We ran PBEsol on ordered Ba0.5Sr0.5FeRhP2 (No. 21) and found that its N(E) within ~0.4 eV of E_F is 0.455 states/eV per atom, its G_Hill is 57.32 GPa, its polycrystalline Young's modulus (Hill) is 144.1 GPa, its highest zone-center phonon frequency of the computed cell is 430.1 cm⁻¹, its energy of mixing ΔE_mix (reference states: BaFeRhP2 and SrFeRhP2, both in space group I-4m2) is 6.769 meV per atom and its ν_H is 0.257.
When Ge substituting for Si in NaAlSi (P4/nmm) (1 in 8) is calculated with PBEsol, the N(E) within ~0.4 eV of E_F is 0.157 states/eV per atom.